Bi1 La6 Te5 in C2/m, No. 12
functional: r2SCAN+rVV10
energy above hull: 0.0 meV/atom
cohesive energy: 5.13 eV/atom
states at Fermi level: 0.62 per eV per atom
unenhanced Sommerfeld coefficient: 17.4 mJ/(mol K²)
density: 6.81 g/cm³
formation energy with spin-orbit coupling: -1.753 eV/atom

Cr3 W1 in Fm$\bar{3}$m, No. 225
functional: r2SCAN meta-GGA
energy above hull: 126 meV/atom
cohesive energy: 4.48 eV/atom
states at Fermi level: 0.20 per eV per atom
unenhanced Sommerfeld coefficient: 1.88 mJ/(mol K²)
density: 10.55 g/cm³
formation energy with spin-orbit coupling: 0.134 eV/atom

Cu1 Ti1 W1 in P4/nmm, No. 129
functional: PBEsol+DMFT
electronic heat capacity coefficient γ: 4.236 mJ/(mol K²)

Cr2 Dy1 Ge2 in I4/mmm, No. 139
functional: r2SCAN meta-GGA
energy above hull: 0.0 meV/atom
states at Fermi level: 0.41 per eV per atom
unenhanced Sommerfeld coefficient: 4.80 mJ/(mol K²)
density: 7.62 g/cm³
net moment without 4f moments: 0.00 μB per formula unit

Ge1 O8 P2 Zn1 in C2/m, No. 12
functional: r2SCAN meta-GGA
vibrational entropy (50 K): 12 J/(mol K)
vibrational entropy (100 K): 42 J/(mol K)
vibrational entropy (200 K): 114 J/(mol K)
vibrational entropy (298 K): 181 J/(mol K)
vibrational entropy (600 K): 340 J/(mol K)
vibrational entropy (1000 K): 478 J/(mol K)

Cu1 Ga3 P2 Se2 in P$\bar{4}$m2, No. 115
functional: r2SCAN meta-GGA
mean linear thermal expansion coefficient at 300 K: 7.131 10⁻⁶/K
mean Grüneisen parameter at 300 K: 0.936
heat capacity at constant pressure at 300 K: 182.48 J/(mol K)
entropy at 298.15 K: 245.28 J/(mol K)

Ge2 Rh3 V1 in Imma, No. 74
functional: r2SCAN meta-GGA
energy above hull: 69 meV/atom
cohesive energy: 5.27 eV/atom
states at Fermi level: 0.34 per eV per atom
unenhanced Sommerfeld coefficient: 4.80 mJ/(mol K²)
density: 10.05 g/cm³

Co6 Ta1 W1 in P$\bar{6}$m2, No. 187
functional: r2SCAN meta-GGA
energy above hull: 56 meV/atom
cohesive energy: 5.53 eV/atom
states at Fermi level: 0.53 per eV per atom
unenhanced Sommerfeld coefficient: 10.08 mJ/(mol K²)
density: 12.71 g/cm³
formation energy with spin-orbit coupling: 0.004 eV/atom

RuSn8 in P-62m
functional: PBEsol+DMFT
electronic heat capacity coefficient γ: 13.869 mJ/(mol K²)

Co3 Ge4 Sc2 in Cmce, No. 64
functional: r2SCAN meta-GGA
energy above hull: 18 meV/atom
cohesive energy: 4.67 eV/atom
states at Fermi level: 0.41 per eV per atom
unenhanced Sommerfeld coefficient: 8.73 mJ/(mol K²)
density: 7.11 g/cm³

La1 Mg4 Zn2 in P4$_2$/mnm, No. 136
functional: r2SCAN meta-GGA
energy above hull: 18 meV/atom
cohesive energy: 2.15 eV/atom
states at Fermi level: 0.46 per eV per atom
unenhanced Sommerfeld coefficient: 7.56 mJ/(mol K²)
density: 3.87 g/cm³

Zr3InN in C2/m
functional: r2SCAN meta-GGA
energy above hull: 66 meV/atom
cohesive energy: 5.85 eV/atom
states at Fermi level: 0.38 per eV per atom
unenhanced Sommerfeld coefficient: 4.50 mJ/(mol K²)
density: 7.16 g/cm³

Fe2 Ge4 Y3 in C2/m, No. 12
functional: r2SCAN meta-GGA
energy above hull: 40 meV/atom
cohesive energy: 4.79 eV/atom
states at Fermi level: 0.45 per eV per atom
unenhanced Sommerfeld coefficient: 9.54 mJ/(mol K²)
density: 6.36 g/cm³

Cu1 Fe2 Zr3 in P4/mmm, No. 123
functional: PBEsol+DMFT
electronic heat capacity coefficient γ: 12.744 mJ/(mol K²)

Hf1 Te3 in P2$_1$/m, No. 11
functional: r2SCAN+rVV10
vibrational entropy (50 K): 28.4 J/(mol K)
vibrational entropy (100 K): 74.8 J/(mol K)
vibrational entropy (200 K): 136.4 J/(mol K)
vibrational entropy (298 K): 174.8 J/(mol K)
vibrational entropy (600 K): 243.6 J/(mol K)
vibrational entropy (1000 K): 294.4 J/(mol K)

Ti6ZnBi2 in P-62m
functional: PBEsol+DMFT
electronic heat capacity coefficient γ: 20.610 mJ/(mol K²)